[DFT-r2SCAN] monoclinic RhO(PO4) [#15]: NN P–O separation = 1.54 angstrom, NN Rh–O separation = 1.85 angstrom
[DFT-r2SCAN] ScHfAu [P4mm]: NN Sc–Au separation = 2.90 angstrom, NN Hf–Au separation = 2.92 angstrom, d_NN(Hf–Hf) = 3.08 angstrom
[DFT-r2SCAN] Fe3GaAl2 [Pmmm]: NN Fe–Ga separation = 2.56 angstrom, NN Fe–Al separation = 2.57 angstrom
[DFT-r2SCAN] monoclinic Ba3PdGa2 [#15]: d_NN(Ga–Ga) = 2.49 angstrom, NN Pd–Ga separation = 2.55 angstrom, NN Ba–Pd separation = 3.16 angstrom
[r²SCAN+rVV10] cubic Fr2KTmCl6 [#225]: NN Tm–Cl separation = 2.58 angstrom, NN K–Cl separation = 2.94 angstrom, NN Fr–Cl separation = 3.90 angstrom
[DFT-r2SCAN] Sc9In3N2 [P-3m1]: NN Sc–N separation = 2.22 angstrom, NN Sc–In separation = 3.17 angstrom
[r²SCAN+rVV10] monoclinic ZrIBr [#11]: NN Zr–Br separation = 2.74 angstrom, NN Zr–I separation = 2.97 angstrom
[DFT-r2SCAN] triclinic MgMnV(PO4)2F2 [#2]: NN P–O separation = 1.51 angstrom, NN V–O separation = 1.93 angstrom, NN Mn–O separation = 1.96 angstrom, NN Mg–F separation = 1.99 angstrom
[DFT-r2SCAN] orthorhombic Pd4PtIn [#65]: d_NN(Pd–Pd) = 2.75 angstrom, NN Pd–In separation = 2.78 angstrom, NN Pd–Pt separation = 2.79 angstrom
[DFT-r2SCAN] hexagonal Ba5Al5Si [#187]: d_NN(Al–Al) = 2.69 angstrom, NN Ba–Al separation = 3.46 angstrom, NN Ba–Si separation = 3.46 angstrom, d_NN(Ba–Ba) = 3.72 angstrom
[r²SCAN+rVV10] CsNaBa2Cl6 [R3]: NN Na–Cl separation = 2.88 angstrom, NN Ba–Cl separation = 3.00 angstrom, NN Cs–Cl separation = 3.32 angstrom
[DFT-r2SCAN] cubic BaZn3P3 [#223]: NN Zn–P separation = 2.37 angstrom, NN Ba–Zn separation = 3.74 angstrom
[r²SCAN+rVV10] monoclinic CuAl5Po8 [#5]: NN Cu–Po separation = 2.66 angstrom, NN Al–Po separation = 2.69 angstrom
[DFT-r2SCAN] rhombohedral Mg3Ni8Sn [#160]: d_NN(Ni–Ni) = 2.39 angstrom, NN Mg–Ni separation = 2.77 angstrom, NN Ni–Sn separation = 2.80 angstrom
[DFT-r2SCAN] orthorhombic MnPt2Cu5 [#55]: d_NN(Cu–Cu) = 2.59 angstrom, NN Pt–Cu separation = 2.60 angstrom, NN Mn–Pt separation = 2.63 angstrom
[DFT-r2SCAN] rhombohedral Ca3Mg2Zn7 [#166]: d_NN(Zn–Zn) = 2.68 angstrom, NN Mg–Zn separation = 2.77 angstrom, NN Ca–Zn separation = 3.14 angstrom, NN Ca–Mg separation = 3.22 angstrom